Simulation summary

## AuRbPo (P6_3/mmc, hexagonal)
LDA results
magnetization M: 0.00 μB per atom

## SnTaRh2 (I4/mmm, tetragonal)
r²SCAN results
remark: the magnetic order is undecided
magnetization M: 0.12 μB per atom

## GaBe2Ni3 (P4/mmm, tetragonal)
r²SCAN results
magnetization M: 0.00 μB per atom

## PtCo2CaO6 (Cmcm, orthorhombic)
r²SCAN results
magnetization M: 0.00 μB per atom

## CuBr2 (copper(II) bromide) (C2/m, monoclinic)
r²SCAN+rVV10 results
magnetization M: 0.00 μB per atom

## TlSe-type InGaSe2 (I4/mcm)
r²SCAN+rVV10 results
magnetization M: 0.00 μB per atom

## MoIrCo2 (P4/mmm)
PBEsol results
magnetization M: 0.16 μB per atom

## Ga2SrGe2 (I4/mmm, tetragonal)
r²SCAN+rVV10 results
magnetization M: 0.00 μB per atom